a photodiode's simulation (drift-diffusion, with HSE06's gap and AMSET on r2SCAN's bands) predicts that pyrochlore La2Sn2O7 has a photodiode 3 dB bandwidth of 5.39 GHz, a bandwidth-efficiency product of 5.39 GHz, a J_sat of 544.6 A/cm² and a quantum efficiency η at λ = 193 nm of 100 %.

r2SCAN shifted to the HSE06 gap + spin-orbit coupling predicts that Na6PbI8 (Fm-3m, cubic) has an energy at which direct absorption first reaches 10 per micrometre of 3.52 eV, a direct optical absorption coefficient α at λ = 589 nm of 0.00 per μm and an ideal solar cell efficiency for a 0.5 μm thick absorber with direct absorption only of 1.1 %.

DFT-r2SCAN predicts that PaRuZn2 (P21/m) has a zz component of the Ru electric-field-gradient tensor in its principal axis system of 26.7 ×10²¹ V/m², an asymmetry parameter η of the Ru EFG tensor of 0.22, an absolute value of the nuclear quadrupole coupling constant of ruthenium of 297 MHz, a highest nuclear quadrupole resonance frequency of ruthenium of 88.2 MHz, a zz component of the Zn electric-field-gradient tensor in its principal axis system of 2.44 ×10²¹ V/m² and an asymmetry parameter η of the Zn EFG tensor of 0.71.

DFT-r2SCAN gives cristobalite-type BAsO4 an E_f of -1.81 eV/atom.

r2SCAN and r2SCAN+rVV10 predicts that Si2SeS3 (Cm, monoclinic) has a largest linear electro-optic coefficient of 0.44 pm/V, a (n³r)_max of 2.93 pm/V and a maximum electro-optic figure of merit n³r/ε (ε along the field) of 0.74 pm/V.

r2SCAN+U+rVV10 gives CoC2O4·4H2O (P-1, triclinic) a rigidity modulus of 12.2 GPa, a Young's modulus of 31.6 GPa, a Poisson's ratio ν of 0.29, a density ρ of 2.17 g/cm3, a bulk modulus B of 18.2 GPa and an A^U of 5.1.

r2SCAN+rVV10 predicts that YScH2Cl4 (P-6m2, hexagonal) has a hull distance of 23 meV per atom, an atomization energy per atom of 4.29 eV/atom and a density ρ of 3.17 g/cm3.

DFT-r2SCAN gives Li2AcAlS4 (I-42m, tetragonal) a V/N of 21.0 Å³/atom.

r2SCAN+rVV10 gives the (001) surface of Ba3P2 (I-42d) (ending in 2 Ba over 2 P, from the bulk band edges) a surface ionization potential (IP) of 2.84 eV.

DFT-r2SCAN gives RhPdGe (F-43m, cubic) a germanium 4p occupation number per atom of 2.6 and a normalized first moment of the occupied Ge 4p projected density of states about E_F of -4.16 eV.

DFT-HSE06 predicts that N incorporated on the O sublattice (N_O) in Sr3CaHf4O12 (Pm, monoclinic) (2c site (0.71, 0.29, 0.69)) (remark: further charges may be stable) has a charge-state transition level (+3/+2) referenced to the VBM of 1.40 eV, a charge-state transition level (+3/+2) under the CBM of 4.50 eV, a charge-state transition level (+2/0) referenced to the VBM of 1.83 eV, a charge-state transition level (+2/0) under the CBM of 4.07 eV, a charge-state transition level (0/−1) referenced to the VBM of 2.27 eV and a charge-state transition level (0/−1) under the CBM of 3.63 eV.

DFT-r2SCAN predicts that Ag2Al (Pnma, orthorhombic) has a silver 4d occupation number per atom of 9.8, a normalized first moment of the occupied Ag 4d projected density of states about E_F of -5.56 eV, an aluminum 3p occupation number per atom of 2.6 and a normalized first moment of the occupied Al 3p projected density of states about E_F of -3.73 eV.

r2SCAN+rVV10 predicts that Ga5GeAs3Te (P1) has a bulk elastic modulus of 66 GPa.

r2SCAN+rVV10 predicts that CoScVS4 (P4122, tetragonal) has a formation energy with respect to competing phases of 48 meV per atom and an atomization energy per atom of 5.13 eV/atom.

r2SCAN+rVV10 gives Mg(0001) on C(0001) (graphite structure) (remark: this method failed its lab check) a W_sep of 0.26 J/m^2, a work of adhesion W_ad (at most 2γ_metal) of 0.26 J/m^2 and a contact angle (CA) of 128 degrees.

DFT-r2SCAN predicts that apatite-type Sr5(AsO4)3F has a Sr-projected mean phonon frequency of 135 cm^-1, an As-projected mean phonon frequency of 332 cm^-1, an O-projected mean phonon frequency of 432 cm^-1 and a F-projected mean phonon frequency of 216 cm^-1.

r2SCAN+rVV10 gives Ba3PtSe2 (Immm, orthorhombic) a 1D u_rms(Ba) at 298 K of 0.108 Å, a 1D u_rms(Pt) at 298 K of 0.123 Å and a 1D u_rms(Se) at 298 K of 0.107 Å.

DFT-r2SCAN predicts that Ta4Mo3 (R-3m, rhombohedral) has a calculated energy gap including spin-orbit interaction of 0.00 eV.

HISS predicts that the Sr2AsCl (11-20) surface (R-3m, rhombohedral) (6.7 Å slab) has a calculated smallest direct gap of 1.108 eV.

DFT-r2SCAN gives La2Ru2Ga (C2/c, monoclinic) a free-carrier plasma frequency of 2.33 eV, a √⟨v_F²⟩ of 3.41 ×10⁵ m/s, a ρ·λ of 32.7 ×10⁻¹⁶ Ω m², a lowest Drude plasma frequency of 1.71 eV, a maximum Drude plasma frequency of 2.67 eV and an electrical resistivity times electron mean free path (ρ·λ) for transport along the best axis of 25.9 ×10⁻¹⁶ Ω m².

DFT-r2SCAN predicts that NaAg2TeCl8 (P2/m, monoclinic) has a Curie temperature (Tc) of 33 K, a mean-field transition temperature T_MF of 280 K and a total magnon bandwidth W_mag of 1210 meV.

DFT-HSE06 gives double perovskite Sr2DyTaO6 a density ρ of 7.26 g/cm3 and a formation energy with respect to competing phases of -33 meV per atom.

DFT (LDA) gives BaSrFeTaO6 (F-43m) (remark: not the ground state) a maximum atom-resolved spin moment of 3.710 μB.

DFT-r2SCAN gives Ba2PdPtZn6 (Fm-3m, cubic) an unscreened Drude plasma energy of 2.88 eV, an energy of the lowest-lying plasmon of 1.18 eV, a transparency window width above the plasmon energy of 0.00 eV, a solar absorptance of an opaque sample of 55 %, a visible light transmittance of a 10 nm film of 28 % and an average interband ε₂ between 800 and 2500 nm of 12.